- Re2SSeTe2, As substituting for S in a sheet, 1 in 6: r²SCAN+SOC (remark: doubtful: it includes the strain energy of another functional's geometry) substitution energy E_sub 1.35 eV
- TaCr2 (Fd-3m), Pt substituting for Ta, 1 in 8: r²SCAN+SOC substitution energy E_sub 0.08 eV
- orthorhombic Ca2Zn3Ga4Si (#21), Sn replacing Ga (site 3 of 3), 1 in 12: DFT-r2SCAN substitution energy E_sub 0.66 eV
- tetragonal MgAg2SnSe4 (#121), Pb replacing Ag, 1 in 10: r²SCAN+rVV10 substitution energy E_sub 0.54 eV
- tetragonal CsRb2OsO4 (#119), Rh replacing Os, 1 in 4: DFT-r2SCAN (remark: doubtful: the cells may differ in a second way, such as a distortion that only some of them made, so their differences needn't come from the stated change) substitution energy E_sub 1.18 eV
- BeZnTe2 (I-42d), Ga substituting for Zn, 1 in 8: DFT-PBEsol substitution energy E_sub 1.10 eV
- tetragonal UCo2Ge2 (#139), Cu replacing Co, 1 in 10: MACE-MPA-0 (machine-learned potential) substitution energy E_sub 0.54 eV
- tetragonal NiRh2S4 (#141), Co replacing Ni, 1 in 4: MS-PBEl (remark: doubtful: it includes the strain energy of another functional's geometry) substitution energy E_sub 0.32 eV
- triclinic HgZn6Te7 (#1), As replacing Te (site 1 of 7), 1 in 14: DFT-r2SCAN substitution energy E_sub 1.00 eV
- trigonal Au4Ga3Sb3 (#156), Zn replacing Au (site 3 of 4), 1 in 12: r²SCAN+SOC (remark: doubtful: it includes the strain energy of another functional's geometry) substitution energy E_sub 0.62 eV
- tetragonal CaMg6Y (#123), Zn replacing Mg (site 1 of 2), 1 in 24: PET-MAD-S 1.6 (machine-learned potential) substitution energy E_sub -0.03 eV
- trigonal RuRhCo (#156), Pd replacing Rh, 1 in 9: BEEF-vdW (remark: doubtful: it includes the strain energy of another functional's geometry) substitution energy E_sub 0.28 eV